Compound & Symmetry & Theory & Remark & Result \\
\hline
Ru$_2$Pt$_3$Ag$_3$ & #25 & hybrid DFT (HSE06) & another spin order may be lower & total spin moment 6.02 μB per formula unit \\
FePt$_2$ & #139 & DFT (r2SCAN) & - & net moment per formula unit 3.89 μB \\
Ba$_3$CrAsSb$_2$ & #64 & DFT (PBE) & another spin order may be lower & net magnetic moment 3.00 μB/formula unit \\
EuPdP & P63/mmc & hybrid DFT (HSE06) & - & magnetic moment 6.85 μB/formula unit \\
Ti$_5$NbRh$_6$ & #71 & DFT (r2SCAN) & - & net magnetic moment 0.00 μB/formula unit \\
AuSb4P5 & P-3m1 & r²SCAN+rVV10 & - & total spin moment 0.00 μB/formula unit \\
Bi3GaTe6 & P21/c & r²SCAN+rVV10 & - & total magnetic moment 0.00 μB per formula unit \\
WCo3 & R-3m & N12 & another spin order may be lower & net magnetic moment 0.79 μB per formula unit \\
NaAsTe$_2$ & #37 & r²SCAN+rVV10 & - & net moment per formula unit 0.00 μB \\
UAsS & #139 & DFT (r2SCAN) & - & net magnetic moment 2.55 μB per formula unit \\
Ag$_2$Mg$_2$Fe(PO$_4$)$_3$ & #15 & r²SCAN+U & - & total spin moment 0.00 μB per formula unit \\
BaMoF$_5$ & #19 & r²SCAN+U & - & total spin moment 3.00 μB per formula unit \\